Simulation summary

Crystal & Space group & Method & Remark & Result \\
\hline
Fe3In & Fm-3m & v2-sregTM & another spin order may be lower & magnetic moment 7.07 μB per formula unit \\
spinel CuAl5S8 & - & DFT-r2SCAN & - & total moment μ_tot 0.00 μB per formula unit \\
Ge2Bi2Po3Te2 & P-3m1 & r2SCAN+D4 & - & total spin moment 0.00 μB per formula unit \\
CeBiThF4 & P6_3mc & r2SCAN+U & the magnetic order is undecided & net magnetic moment 1.00 μB/formula unit \\
AlOF & R3m & r2SCAN+rVV10 & - & net magnetic moment 0.00 μB per formula unit \\
KHgAs & P63/mmc & r2SCAN+rVV10 & - & total magnetic moment per formula unit 0.00 μB \\
Hf2MnFeIr2Al2 & P-4m2 & PBEsol+SOC & - & total spin moment 0.91 μB/formula unit \\
sodium ferrite & C2/m & LDA+U & - & magnetic moment per formula unit 0.00 μB \\